DFT results

At the rVV10 level, C6H5BrN2 [P-1] (remark: doubtful) shows a mean electron mass of 5.54 m_e. At the r2SCAN meta-GGA level, Ca1 H10 Sr4 [R-3m] shows a mean electron mass of 0.53 m_e. At the r2SCAN+rVV10 level, Cl2 Rh2 S1 Te1 [Cm] shows a mean electron mass of 0.64 m_e. According to DFT (PBEsol), I6 Rb1 Ta1 [R-3m] (remark: doubtful: it relaxed to a cell whose proportions differ from the given one's by over 8%) has a mean electron mass of 0.83 m_e. At the r2SCAN+rVV10 level, C18H34MnN4O14 [P-1] shows a mean electron mass of 7.90 m_e. According to r2SCAN meta-GGA, CsRbCl2F8 [I-4] has a mean electron mass of 2.20 m_e. According to r2SCAN+rVV10, PrH2I [R-3m] has a mean electron mass of 0.91 m_e. According to r2SCAN meta-GGA, melilite-type Sr2MgGe2O7 has a mean electron mass of 0.43 m_e. At the r2SCAN meta-GGA level, SrFePtO6 [P312] shows a mean electron mass of 3.80 m_e. According to r2SCAN+rVV10, Rb3Mg2NpSe6 [C2/m] has a mean electron mass of 3.90 m_e. According to r2SCAN meta-GGA, Al3 Co3 Li3 Nb2 V1 [Imm2] (remark: doubtful) has a mean electron mass of 0.41 m_e. At the DFT (PBEsol) level, Ba1 Li2 Na2 P2 [R-3m] shows a mean electron mass of 0.37 m_e. At the DFT (PBEsol) level, Cs1 I2 In1 [R-3m] shows a mean electron mass of 0.42 m_e. According to r2SCAN meta-GGA, La1 O8 Y3 [Cm] has a mean electron mass of 0.64 m_e. At the r2SCAN+rVV10 level, Ba4Si3Br2 [P21/c] shows a mean electron mass of 2.60 m_e. According to r2SCAN meta-GGA, Na2LiRhH6 [P-3m1] has a mean electron mass of 0.58 m_e. According to r2SCAN+rVV10, C4H14Cl2N2OV [C2/c] has a mean electron mass of 24.00 m_e. According to r2SCAN meta-GGA, Mg7 O24 Si8 [C2/m] has a mean electron mass of 16.00 m_e. At the r2SCAN+rVV10 level, C14H18N2O [P-1] shows a mean electron mass of 17.00 m_e. According to GAM, Sn2PbSSeTe [I4mm] has a mean electron mass of 0.40 m_e. At the r2SCAN+U+rVV10 level, Cr1 O8 Re2 [C2/m] shows a mean electron mass of 1.00 m_e. According to r2SCAN meta-GGA, Cl1 H4 K5 [R-3m] has a mean electron mass of 0.71 m_e. At the r2SCAN+rVV10 level, C4H6O2N2 [P21/c] shows a mean electron mass of 2.60 m_e. At the DFT (PBEsol) level, Li5 P1 Te1 [P4/mmm] shows a mean electron mass of 0.43 m_e.